Simulation summary

SrAuSb (space group Amm2)
functional: DFT (LDA)
volume of the conventional unit cell: 162.1 Å³
number of atoms in the cell: 6